First-principles data

Calculations on strontium hexafluorotitanate [R-3] with DFT (r2SCAN) yield a magnetic moment per formula unit of 0.00 μB.
With revPBE, we obtain for O4RuTi [Cmmm] (remark: other calculations of this phase find no net moment) a magnetic moment of 1.22 μB/formula unit.
Calculations on Hg3AsSe4Br [P63mc] with HSE06+D3 yield a total spin moment per formula unit of 0.00 μB.
With hybrid DFT (HSE06), we obtain for O4TiV [Cmmm] a total magnetic moment of 1.00 μB per formula unit.
Calculations on Co2Ni2Zn [I4/mmm] with DFT (r2SCAN) yield a net magnetic moment of 0.00 μB per formula unit.
Calculations on AlMnPtRu [F-43m] with DFT (PBEsol) (remark: other calculations of this phase find no net moment) yield a total magnetic moment of 4.01 μB per formula unit.
Calculations on WReSe3Te [P3m1] with DFT (LDA) yield a net magnetic moment of 0.00 μB per formula unit.
Calculations on TiW2O6 [P3m1] with r2SCAN+U yield a total spin moment per formula unit of 0.00 μB.
With DFT (r2SCAN), we obtain for IrGaSn2 [Cmce] a total spin moment per formula unit of 0.00 μB.
With DFT (r2SCAN), we obtain for PtGaSi [P4/nmm] a magnetic moment of 0.00 μB/formula unit.
With vdW-DF3-opt2, we obtain for O1-lithium titanium disulfide a net moment per formula unit of 0.00 μB.
Calculations on Ac3K3PaS8 [R-3m] with r2SCAN+rVV10 yield a total spin moment of 1.00 μB per formula unit.